{"formula": "Ba2SrSn2As4", "sg": "C2/m", "xc": "r2SCAN+rVV10", "width of the hyperbolic region [eV]": 0.70, "average interband ε₂ between 800 and 2500 nm": 6.3}
{"formula": "Sc2CoPtC", "sg": "P4/mmm", "xc": "DFT (r2SCAN)", "elastic stiffness constant C11 [GPa]": 277, "elastic stiffness constant C12 [GPa]": 58.8, "elastic stiffness constant C13 [GPa]": 86.4, "elastic stiffness constant C33 [GPa]": 322, "elastic stiffness constant C44 [GPa]": 55.6, "elastic stiffness constant C66 [GPa]": 61.5}
{"formula": "CaRh2GaSi", "sg": "I4mm", "xc": "DFT (r2SCAN)", "nearest-neighbour bond length d(Rh–Si) [Å]": 2.34, "nearest-neighbour bond length d(Rh–Ga) [Å]": 2.47, "nearest-neighbour bond length d(Ca–Ga) [Å]": 3.19}
{"formula": "Tl3POS3", "sg": "P63", "xc": "hybrid DFT (HSE06)", "calculated bandgap energy [eV]": 2.52}
{"formula": "Ca4Ga6O13", "sg": "I-43m", "case": "on the lattice of Ca4Al6O13", "xc": "hybrid DFT (HSE06)", "lowest Γ-point phonon frequency excluding acoustic modes (imaginary reported as negative) [cm⁻¹]": -53.16}
{"formula": "YAsTe", "sg": "Pnma", "case": "mobile holes (h⁺)", "xc": "HSE06 + spin-orbit coupling", "Seebeck coefficient at 300 K and a carrier concentration of 1e+19 cm⁻³ [μV K⁻¹]": -5, "Seebeck coefficient at 300 K and a carrier concentration of 1e+21 cm⁻³ [μV K⁻¹]": 9}
{"formula": "film of PbSe (100) (Fm-3m) on Li3TaO4 (001) (C2/c)", "xc": "r2SCAN+rVV10 with HSE06 band edges", "valence band offset E_v(PbSe) − E_v(Li3TaO4) [eV]": 3.00, "conduction band offset E_c(PbSe) − E_c(Li3TaO4) [eV]": -2.85}
{"formula": "SrCaBi2F10", "sg": "C2", "xc": "PET-MAD-S 1.6+D3(BJ) (machine-learned potential)", "remark": "doubtful: the cell and its end members may not have kept one structure", "formation energy referenced to the C2/c phases of SrBiF5 and CaBiF5 [meV per atom]": 2.000}
{"formula": "LiCd2InSe4", "sg": "Cm", "xc": "PBEsol, with HSE06's band energies", "hole momentum relaxation time [fs]": 21, "μ_h (best axis, full matrix elements) [cm² V⁻¹ s⁻¹]": 60, "absolute value of the Seebeck coefficient S at p = 10¹⁸ cm⁻³ (p-type, same model) [μV K⁻¹]": 460, "valence-band DOS mass m*_DOS based on HSE06 band energies [m0]": 0.85, "product of the hole mobility and the 3/2 power of the relative DOS effective mass [cm² V⁻¹ s⁻¹]": 31}
{"formula": "HfPd2Si2", "sg": "I4/mmm", "xc": "PET-MAD-S 1.6 (machine-learned potential)", "remark": "without LO-TO splitting", "highest Γ-point phonon frequency [cm⁻¹]": 580}
{"formula": "tetragonal ZrO2", "case": "Zr self-interstitial", "xc": "hybrid DFT (HSE06)", "remark": "further charges may be stable", "zero-phonon line (ZPL) for hole capture at q = +3 [eV]": 3.71, "average vibrational quantum for hole capture by a center of charge +3 [meV]": 62}
{"formula": "Rb2SrI3Br", "sg": "Immm", "xc": "hybrid DFT (HSE06)", "calculated bandgap energy [eV]": 4.58}